First-principles data

Task: estimate the DFT-r2SCAN result for rhombohedral Rb₇BaHfNb₇O₂₄ in R3m.
Answer: maximum longitudinal piezoelectric stress coefficient 4.80 C/m², highest longitudinal piezoelectric charge constant 61.4 pC/N, highest longitudinal piezoelectric g constant 102.2 mV m/N, largest shear piezoelectric strain constant 119.9 pC/N, piezoelectric d coefficient for hydrostatic loading 18.4 pC/N and largest squared coupling factor of the longitudinal thickness mode 34.6 %